r2SCAN+SOC run on GaSc2Si2 [P4/mbm, tetragonal] finished: density of states within about 0.2 eV of the Fermi level = 0.314 states/eV per atom